A (110) slab of La₄Sc (roughly 8 Å in thickness, a {100} face of the cubic parent, outermost lanthanum substituted with yttrium) was studied in PBEsol, where its near-Fermi-level density of states (DOS, window half-width ≈ 0.2 eV) equals 2.336 states/eV per atom.
C₁₅H₁₁ClLiN₃O₄ (space group P-1, #2) was studied in r2SCAN+rVV10, where its magnitude of the Cl quadrupole coupling constant equals 2.35 MHz and its highest NQR transition frequency for Cl equals 1.22 MHz.